Calculated properties

BiMgAsO4 [Cm, #8] was studied in DFT-PBEsol, where its volume of the conventional unit cell (14 atoms) equals 197.2 Å³. Ni3MgB2 [P6_422, #181] was studied in DFT-r2SCAN, where its volume of the conventional unit cell equals 176.6 Å³, its number of formula units Z equals 3 and its volume per atom equals 9.810 Å³. Within DFT-HSE06, Bi3Sb3F22 [P1, #1] is found to have a volume of the conventional unit cell (28 atoms) of 497.6 Å³. Within SCAN, Rh [Fm-3m] is found to have a volume of the conventional unit cell (4 atoms) of 54.13 Å³ and a volume per atom of 13.53 Å³. Within MACE-MPA-0 (machine-learned potential), CaGeS2 [Pm, #6] is found to have a volume of the conventional unit cell of 91.11 Å³ and a number of formula units Z of 1. Cu2GaAsSe4 [I-42m] was studied in DFT-r2SCAN, where its volume of the conventional unit cell (Z = 2) equals 369.2 Å³. Within r²SCAN+D3(BJ), NbTe5 [Cmcm, #63] is found to have a volume of the conventional unit cell (Z = 4) of 759.0 Å³. SiC [Imm2, #44] was studied in rev-vdW-DF2, where its volume of the conventional unit cell equals 216.3 Å³, its number of formula units Z equals 8 and its volume per atom equals 13.52 Å³.